vdW-DF-cx predicts that hexagonal GST-147 (remark: doubtful: the gap is so narrow that the bands may be crossed or inverted) has a calculated smallest direct gap of 0.036 eV. HSE06@PBE predicts that tetragonal aluminum phosphate [I$\bar{4}$] has a calculated smallest direct gap of 7.560 eV. GLLB-SC predicts that trigonal Sn$_2$GeSeTe$_2$ [P3m1] (biaxially strained by +1% in the (0001) plane, cell otherwise fixed) has a calculated smallest direct gap of 0.421 eV. PBE0 gives B1 silver bromide a calculated smallest direct gap of 4.285 eV. Experimentally, AgBr (phase not stated) has a smallest direct gap of 4.44 eV (4.2 K, exciton peak plus binding energy, optical absorption).